First-principles data

* VMn8Y7Te8O48 [P-1, no. 2]: r²SCAN+U (remark: the magnetic order is undecided) total magnetic moment 2.00 μB/formula unit
* YLiRb2F6 [Fm-3m, no. 225]: DFT-r2SCAN total magnetic moment 0.00 μB/formula unit
* Nb2BAs [P-6m2]: DFT-r2SCAN total magnetic moment 0.00 μB/formula unit
* SnNOF5 [Cc, no. 9]: r²SCAN+rVV10 total magnetic moment 0.00 μB/formula unit
* MnZrO3 [R3c]: DFT (LDA) total magnetic moment 0.00 μB/formula unit
* RbPN2 [Fd-3m, no. 227]: DFT-r2SCAN total magnetic moment 0.00 μB/formula unit
* HfMgAs2 [R-3m, no. 166]: DFT-r2SCAN total magnetic moment 0.00 μB/formula unit
* NbRuAs [F-43m]: DFT-r2SCAN total magnetic moment 0.00 μB/formula unit
* LaRhTe [F-43m]: DFT-r2SCAN total magnetic moment 0.00 μB/formula unit
* NiK2Cs2O4 [Cm, no. 8]: DFT-HSE06 (remark: another spin order may be lower) total magnetic moment 2.00 μB/formula unit
* InTeO3Cl [P2_1/c, no. 14]: HSE06+D3 total magnetic moment 0.00 μB/formula unit
* SnFeSe3 [Cccm, no. 66]: r²SCAN+rVV10 total magnetic moment 0.00 μB/formula unit
* Zr2Sc2Li3S8 [P-3m1, no. 164]: DFT-r2SCAN total magnetic moment 0.00 μB/formula unit
* V2TiO5 [Cc, no. 9]: r²SCAN+U total magnetic moment 0.00 μB/formula unit
* IrLaGe2Si [Imm2, no. 44]: DFT-r2SCAN total magnetic moment 0.00 μB/formula unit
* PbBaBr2F2 [P4mm, no. 99]: DFT-HSE06 total magnetic moment 0.00 μB/formula unit
* MgTcAs [P4/nmm]: DFT-r2SCAN (remark: the magnetic order is undecided) total magnetic moment 0.23 μB/formula unit
* Pt4Ni5 [I4/mmm, no. 139]: DFT-r2SCAN total magnetic moment 5.86 μB/formula unit
* Ga3Sc9O2 [P-3m1, no. 164]: DFT-r2SCAN total magnetic moment 3.53 μB/formula unit
* cadmium metaborate [Ama2, no. 40]: DFT-r2SCAN total magnetic moment 0.00 μB/formula unit
* Al4Be2Pt5Lu3 [Immm, no. 71]: DFT-r2SCAN total magnetic moment 0.00 μB/formula unit
* SnCo2KF9 [C2/c, no. 15]: PBE+U total magnetic moment 0.00 μB/formula unit
* full-Heusler InFeCo2: DFT-r2SCAN total magnetic moment 5.51 μB/formula unit
* NaInTe2 [R-3m]: DFT-HSE06 total magnetic moment 0.00 μB/formula unit
* PdTm5Ge2 [Cmcm, no. 63]: revTPSS (remark: 4f moments left out) total magnetic moment 0.00 μB/formula unit
* Hg3Ca [P6_3/mmc, no. 194]: DFT-r2SCAN total magnetic moment 0.00 μB/formula unit
* Pt2Fe [I4_1/amd, no. 141]: OFR2 (remark: not the ground state) total magnetic moment 0.00 μB/formula unit
* NiCaGe [Pnma, no. 62]: DFT-r2SCAN total magnetic moment 0.00 μB/formula unit
* Zn3FeTe4 [P-42m, no. 111]: DFT-r2SCAN total magnetic moment 0.00 μB/formula unit
* CaSiP2 [I-42d, no. 122]: DFT-HSE06 total magnetic moment 0.00 μB/formula unit
* GaIr3Zr2 [P6_3/mmc, no. 194]: DFT-r2SCAN total magnetic moment 0.00 μB/formula unit
* LaSiBO5 [P31]: DFT-r2SCAN total magnetic moment 0.00 μB/formula unit